DFT results

Within PBEsol, harmonic, La2NiN (Cmcm) is found to have an ω_upper/ω_lower for the first phonon band gap (PBEsol, 1 if none) of 1.07, a ZPE (PBEsol) of 28.6 meV atom⁻¹, a vibrational contribution to the entropy at T = 298 K from DFT-PBEsol of 146.8 J/(mol K) and an isochoric heat capacity at T = 298 K from harmonic lattice dynamics (DFT-PBEsol) of 94.4 J/(mol K). Within a learned potential, harmonic, at constant volume, on a structure that the potential relaxed and DFT didn't, chalcopyrite cadmium tin diphosphide (CdSnP2) (I-42d, no. 122) is found to have a harmonic vibrational heat capacity at T = 298 K using a machine-learning force field (MLFF) of 90.0 J/(mol K). Ba2PbTiO6 (P1, no. 1) was studied in a learned potential, harmonic, at constant volume, on a structure that the potential relaxed and DFT didn't, where its harmonic vibrational heat capacity at T = 298 K using a machine-learning force field (MLFF) equals 207 J/(mol K). Within a learned potential, harmonic, on a structure that the potential relaxed and DFT didn't, LiV2H6 (Immm) (element: H) is found to have a first phononic band gap edge ratio from a machine-learned interatomic potential (upper/lower, 1 when there is no gap) of 1.88, a vibrational zero-point energy calculated with a machine learning force field of 167.5 meV atom⁻¹, a vibrational contribution to the entropy at T = 298 K (ML potential) of 72.9 J/(mol K), a H phonon band center (MLIP) of 1211 cm-1 and a 1D u_rms (H, 298 K, ML potential) of 0.131 Å.